indium oxyhydroxide (InO(OH)) [#31]
functional: r2SCAN+rVV10
magnetization M: 0.00 μB per atom

Th2IrGe2 [#12]
functional: PBEsol
volumetric elastic modulus: 113 GPa
shear modulus μ: 41 GPa
Young's modulus: 110 GPa